Computed values

PET-OMAD-S (machine-learned potential) run on monoclinic Ag4LaSi2 in P2/m finished: conventional cell volume (Z = 1) = 128.6 Å³
DFT-r2SCAN run on cubic Fe2NbSi in Fm-3m finished: conventional cell volume = 200.6 Å³, number of atoms in the cell = 16